First-principles data

r2SCAN meta-GGA run on Zn3CuPd4 (I4/mmm, tetragonal) finished: reflectance (450 nm) = 52 %, reflectance (550 nm) = 55 %, reflectance (633 nm) = 60 %, reflectance (650 nm) = 61 %
r2SCAN meta-GGA run on CuHf3 (Pm-3n, cubic) finished: reflectance (450 nm) = 57 %, reflectance (550 nm) = 66 %, reflectance (633 nm) = 66 %, reflectance (650 nm) = 66 %
r2SCAN meta-GGA run on Cu2ZnSnSe4 (I-42m) finished: reflectance (450 nm) = 25 %, reflectance (550 nm) = 26 %, reflectance (633 nm) = 25 %, reflectance (650 nm) = 25 %
r2SCAN meta-GGA run on YPd2AgGa2 (P-3m1) finished: reflectance (450 nm) = 34 %, reflectance (550 nm) = 73 %, reflectance (633 nm) = 77 %, reflectance (650 nm) = 77 %
r2SCAN meta-GGA run on TaHfCN (R3m, rhombohedral) finished: reflectance (450 nm) = 44 %, reflectance (550 nm) = 75 %, reflectance (633 nm) = 79 %, reflectance (650 nm) = 80 %
r2SCAN meta-GGA run on PtRh2MgB (P4/mmm, tetragonal) finished: reflectance (450 nm) = 62 %, reflectance (550 nm) = 60 %, reflectance (633 nm) = 60 %, reflectance (650 nm) = 61 %
r2SCAN meta-GGA run on SnRhEr (P-62m, hexagonal) finished: reflectance (450 nm) = 47 %, reflectance (550 nm) = 47 %, reflectance (633 nm) = 44 %, reflectance (650 nm) = 44 %
r2SCAN meta-GGA run on CaYPd6 (P-6m2) finished: reflectance (450 nm) = 49 %, reflectance (550 nm) = 45 %, reflectance (633 nm) = 44 %, reflectance (650 nm) = 44 %
r2SCAN meta-GGA run on BiInAu4 (Cmcm, orthorhombic) finished: reflectance (450 nm) = 67 %, reflectance (550 nm) = 70 %, reflectance (633 nm) = 73 %, reflectance (650 nm) = 73 %
r2SCAN meta-GGA run on Sn2RhNi (Pnnm, orthorhombic) finished: reflectance (450 nm) = 48 %, reflectance (550 nm) = 52 %, reflectance (633 nm) = 58 %, reflectance (650 nm) = 59 %
r2SCAN meta-GGA run on RuZrSc (Ima2, orthorhombic) finished: reflectance (450 nm) = 55 %, reflectance (550 nm) = 53 %, reflectance (633 nm) = 55 %, reflectance (650 nm) = 57 %
r2SCAN meta-GGA run on IrCo2Hf3 (Cmmm, orthorhombic) finished: reflectance (450 nm) = 47 %, reflectance (550 nm) = 42 %, reflectance (633 nm) = 43 %, reflectance (650 nm) = 43 %
r2SCAN meta-GGA run on Ca2FeZnN (P4/mmm) finished: reflectance (450 nm) = 41 %, reflectance (550 nm) = 45 %, reflectance (633 nm) = 44 %, reflectance (650 nm) = 44 %
r2SCAN meta-GGA run on CaTa2Rh3 (P4/mmm) finished: reflectance (450 nm) = 44 %, reflectance (550 nm) = 46 %, reflectance (633 nm) = 49 %, reflectance (650 nm) = 50 %
r2SCAN meta-GGA run on AgPtZrMg (F-43m, cubic) finished: reflectance (450 nm) = 43 %, reflectance (550 nm) = 47 %, reflectance (633 nm) = 51 %, reflectance (650 nm) = 51 %
r²SCAN+rVV10 run on Bi3Se4 (R-3m) finished: reflectance (450 nm) = 59 %, reflectance (550 nm) = 54 %, reflectance (633 nm) = 46 %, reflectance (650 nm) = 44 %
r2SCAN meta-GGA run on Au6MgCa5 (Immm, orthorhombic) finished: reflectance (450 nm) = 52 %, reflectance (550 nm) = 56 %, reflectance (633 nm) = 65 %, reflectance (650 nm) = 67 %
r2SCAN meta-GGA run on InPd8Mg2 (C2/m, monoclinic) finished: reflectance (450 nm) = 55 %, reflectance (550 nm) = 59 %, reflectance (633 nm) = 62 %, reflectance (650 nm) = 62 %
r2SCAN meta-GGA run on MoTiB2 (Amm2, orthorhombic) finished: reflectance (450 nm) = 44 %, reflectance (550 nm) = 51 %, reflectance (633 nm) = 57 %, reflectance (650 nm) = 58 %
r2SCAN meta-GGA run on β′-ZnAg (Pm-3m, cubic) finished: reflectance (450 nm) = 57 %, reflectance (550 nm) = 52 %, reflectance (633 nm) = 89 %, reflectance (650 nm) = 92 %
r2SCAN meta-GGA run on Mg3Ni6Si5 (Pmmn) finished: reflectance (450 nm) = 47 %, reflectance (550 nm) = 49 %, reflectance (633 nm) = 51 %, reflectance (650 nm) = 53 %
r2SCAN meta-GGA run on Au3Pd2Mg2 (C2/m, monoclinic) finished: reflectance (450 nm) = 52 %, reflectance (550 nm) = 59 %, reflectance (633 nm) = 63 %, reflectance (650 nm) = 63 %
r2SCAN meta-GGA run on GaMoTi (I4/mmm, tetragonal) finished: reflectance (450 nm) = 52 %, reflectance (550 nm) = 58 %, reflectance (633 nm) = 58 %, reflectance (650 nm) = 58 %
r2SCAN meta-GGA run on CdTb2Ge2 (P4/mbm, tetragonal) finished: reflectance (450 nm) = 49 %, reflectance (550 nm) = 51 %, reflectance (633 nm) = 47 %, reflectance (650 nm) = 46 %